compound; symmetry; method; result
BiRh3S6; R-3m; r²SCAN+rVV10; theoretical band gap 0.0 eV
Cu2Ti4SbP5; Fmm2; HSE; cell volume per atom 15 Å³ per atom
C12H10MnN4O10; C2/c; r²SCAN+rVV10; "electron occupation of the 3d subshell per manganese atom 5.2; VBM-referenced center of mass of the occupied Mn 3d partial DOS -1.69 eV; electron occupation of the 2p subshell per carbon atom 2.1; VBM-referenced center of mass of the occupied C 2p partial DOS -6.80 eV; electron occupation of the 2p subshell per oxygen atom 4.8; VBM-referenced center of mass of the occupied O 2p partial DOS -5.11 eV"
NbI5; P-1; r²SCAN + spin-orbit coupling; "spin-splitting energy ΔE (VB) 0.00 meV; spin-splitting coefficient αVB 0.00 eV Å; conduction-band spin splitting 0.00 meV; linear spin-splitting coefficient of the conduction band 0.00 eV Å"
MnPdO4; C2/m; r²SCAN+U+rVV10 and HSE06; "frequency of the strongest IR mode 495 1/cm; integrated intensity of the strongest infrared absorption band 1829 km/mol; sum of infrared (IR) band intensities 5250 km/mol; wavenumber of the highest-lying longitudinal polar phonon 686 1/cm"
C10H12N2NiO6S2; P-1; r²SCAN+rVV10; "electric field gradient (EFG) Vzz at nitrogen nuclei -6.96 ×10²¹ V/m²; EFG asymmetry (N) 0.20; N NQCC (absolute value) 3.44 MHz; maximum nitrogen nuclear quadrupole resonance (NQR) frequency 2.75 MHz; electric field gradient (EFG) Vzz at nickel nuclei -5.81 ×10²¹ V/m²; EFG asymmetry (Ni) 0.12"
GaAlV2O6; R3; HSE; largest absolute integrated magnetization in any V atomic sphere 1.56 μ_B
Ba7Bi(BO3)6; R-3; r²SCAN and HSE06; ε(0) 13